When tetragonal MoO₂ is calculated with GGA-PBEsol, the unit cell volume (6 atoms) is 67.38 Å³ and the volume per atom is 11.23 Å³.
We ran GGA-PBEsol on Ag₂Al₂TeSe₃ in C2 and found that its cell volume V is 407.1 Å³, its number of atoms in the cell is 16 and its volume per atom is 25.44 Å³.
We ran LDA on Na₂H₂S in C2/c and found that its unit cell volume is 271.6 Å³, its number of formula units Z is 4 and its volume per atom is 13.58 Å³.
When Cu₄NiAg in Amm2 is calculated with EAM (force field), the cell volume is 153.9 Å³ and the number of formula units Z is 2.
When Sc₂AgCd in Pmma is calculated with PET-OMat-S (machine-learned potential), the unit-cell volume is 170.3 Å³, the number of atoms in the cell is 8 and the volume per atom is 21.28 Å³.
We ran r²SCAN on In₃GaN₄ in P6₃mc and found that its unit cell volume is 231.2 Å³ and its number of atoms in the cell is 16.
We ran r²SCAN on Sc₂RuZn₃ in R-3m and found that its unit cell volume (hexagonal axes) is 290.9 Å³ and its number of atoms in the cell is 18.
When LiAt in P6₃/mmc is calculated with r2SCAN+rVV10, the cell volume V is 116.8 Å³, the number of atoms in the cell is 4 and the volume per atom is 29.19 Å³.
We ran HSE on Nb₂GaC MAX phase and found that its volume of the unit cell is 114.3 Å³, its number of formula units Z is 2 and its volume per atom is 14.29 Å³.
When CsCu in Pm-3m is calculated with r²SCAN, the cell volume V (2 atoms) is 79.74 Å³.
We ran SevenNet-l3i5 (machine-learned potential) on CoPtNi₂Si₅ in Imm2 (remark: doubtful: it relaxed to a cell whose proportions differ from the given one's by over 8%) and found that its unit cell volume is 245.4 Å³ and its number of formula units Z is 2.
When CuMg₃Zn₂ in Amm2 is calculated with r²SCAN, the volume of the unit cell (Z = 2) is 211.0 Å³ and the volume per atom is 17.58 Å³.
We ran r2SCAN+rVV10 on TaWS₄ in Cmm2 and found that its unit cell volume is 227.5 Å³ and its number of atoms in the cell is 12.
We ran SevenNet-l3i5 (machine-learned potential) on Ta₅Cr in P4/mmm and found that its cell volume (6 atoms) is 103.4 Å³.
We ran r²SCAN on Gd₂BeB₂O₇ in P-42₁m and found that its conventional cell volume (24 atoms) is 239.3 Å³.
When GeTe₂ in P2₁/c is calculated with r2SCAN+rVV10, the volume of the unit cell (Z = 4) is 398.2 Å³ and the volume per atom is 33.18 Å³.
We ran r2SCAN+rVV10 on Li4HgP2 in Cc and found that its cell volume (28 atoms) is 435.4 Å³.
We ran CHGNet 0.3.0 (machine-learned potential) on LiInO₂ in I4₁/amd and found that its volume of the unit cell is 184.0 Å³ and its number of formula units Z is 4.
When C4H12Br4FeP in F-43m is calculated with CHGNet 0.3.0+D3(BJ) (machine-learned potential), the conventional cell volume (88 atoms) is 1224 Å³ and the volume per atom is 13.90 Å³.
When GaAl3P3As in R3m is calculated with TPSS, the cell volume (hexagonal axes, 24 atoms) is 510.9 Å³ and the volume per atom is 21.29 Å³.
We ran GGA-PBE on MoGeSi in Cmcm and found that its unit-cell volume (12 atoms) is 173.6 Å³.
When Ru4IrCu3Al8 in Amm2 is calculated with r²SCAN, the cell volume V is 421.6 Å³ and the number of formula units Z is 2.
We ran HISS on Ti6WIr5 in Cmmm and found that its volume of the conventional unit cell (Z = 2) is 353.1 Å³.
When Ga5NP3As in Cm is calculated with GGA-PBE, the unit cell volume is 385.7 Å³ and the number of formula units Z is 2.
We ran r²SCAN on Hf₃OsCu₂ in P-3m1 and found that its unit cell volume is 101.3 Å³ and its number of formula units Z is 1.
When HfPdBi in P-62m is calculated with TM, the unit-cell volume is 183.7 Å³, the number of atoms in the cell is 9 and the volume per atom is 20.41 Å³.
We ran HSE03 on Ru₂Ta₂C₃ in C2/m and found that its unit-cell volume is 163.1 Å³ and its number of atoms in the cell is 14.
When rock-salt YP is calculated with PBE+SOC, the unit cell volume is 182.1 Å³, the number of atoms in the cell is 8 and the volume per atom is 22.77 Å³.
We ran r2SCAN+rVV10 on SrRhSi in P4/nmm and found that its cell volume (Z = 2) is 145.6 Å³.
When Pd₃Al₂ in P6₃/mmc is calculated with r²SCAN, the volume of the conventional unit cell (20 atoms) is 323.8 Å³.
When MnSbO₄ in C222₁ is calculated with PBE+U, the unit cell volume is 312.5 Å³ and the number of formula units Z is 4.
When Co₄RhGa₅ in P4/mmm is calculated with r²SCAN, the cell volume V is 120.4 Å³ and the number of formula units Z is 1.